Computed values

formula, symmetry, theory, remark, n, refractive index anisotropy (Δn), observed
natisite-type Li2TiGeO5, -, DFT-PBEsol, "of the electrons alone, at long wavelengths", 1.94, 0.0905, -
NdPO4, P21/c, DFT (r2SCAN), "of the electrons alone, at long wavelengths", 1.82, 0.0696, "refractive index 1.793 (monazite, at 589 nm, least principal value, natural mineral)"
Ruddlesden-Popper Sr2TiO4, -, r²SCANh, "of the electrons alone, at long wavelengths", 2.07, 0.0381, -